CaYCu<sub>2</sub>Sn<sub>2</sub> in No. 164
functional: HSE06
cell volume V: 136.6 Å³
number of atoms in the cell: 6
volume per atom: 22.77 Å³

Ni<sub>3</sub>In<sub>2</sub>Bi<sub>2</sub> in No. 12
functional: LDA
volume of the unit cell: 256.4 Å³
number of formula units Z: 2

CH4N2Se in P-421m
functional: SevenNet-0+D3(BJ) (machine-learned potential)
cell volume V (16 atoms): 200.4 Å³

TlAuSe in No. 62
functional: optB86b-vdW
cell volume V (12 atoms): 322.8 Å³

HfZrMoRh in P4mm
functional: r²SCAN
unit cell volume: 71.38 Å³
number of formula units Z: 1

Be<sub>31</sub>ZnC<sub>16</sub> in No. 217
functional: r²SCAN
volume of the unit cell (96 atoms): 661.4 Å³
volume per atom: 6.890 Å³

CsVTe<sub>3</sub> in No. 20
functional: r²SCAN
unit-cell volume (Z = 4): 705.5 Å³

PbSn in No. 119
functional: PET-OMat-S (machine-learned potential)
unit cell volume: 122.7 Å³
number of atoms in the cell: 4